According to PBEsol, the (110) surface of Ti3P [Pnma] has an E_surf of 2.25 J m-2.
At the r²SCAN level, HoNiGa intermetallic [Pnma, No. 62] shows a CIELAB lightness of 78, a redness (a*) of 1, a yellowness (b*) of 7 and a chroma C* of 7.
According to r²SCAN, Hf2NiAl3 intermetallic [R-3m, No. 166] has a maximum local moment m_max of 0.39 μB, a volume magnetization μ0M of 0.00 T, a magnitude of the spin polarization at the Fermi level of 0.00 % and an energy of the lowest non-ferromagnetic order relative to the ferromagnetic state of -12 meV per magnetic atom.
According to r²SCAN+D3(BJ), Lu2CCl2 [R-3m, No. 166] has a volume of 20.1 Å³/atom.
At the PBEsol level, Pb4Se3Te [Cm] (remark: doubtful: the cells may differ in a second way, such as a distortion that only some of them made, so their differences needn't come from the stated change) shows a unit-cell edge length a of 8.771 Å, a cell parameter along the b axis of 12.37 Å, a length of lattice vector c of 6.208 Å, a density ρ of 8.311 g/cm3 and a mean nearest-neighbour (NN) spacing of 3.020 Å.
At the r²SCAN level, Sr2Ni3N2 [Cmce] shows an unsigned quadrupole coupling constant (QCC) of N of 1.00 MHz and a highest zero-field quadrupole resonance frequency of the N nuclei of 0.947 MHz.
At the r²SCAN+rVV10 level, C24H28F10N2O6 [P-1, No. 2] shows a zz component of the N electric-field-gradient tensor in its principal axis system of -8.59 ×10²¹ V/m², an asymmetry parameter of the electric field gradient at N of 0.42, an unsigned quadrupole coupling constant (QCC) of N of 4.24 MHz and a highest zero-field quadrupole resonance frequency of the N nuclei of 3.63 MHz.
According to r²SCAN, the (041) surface plane of Sc2Pd5Ge3 (scandium palladium germanide) [Cmc2_1, No. 36] has an E_surf of 1.32 J m-2.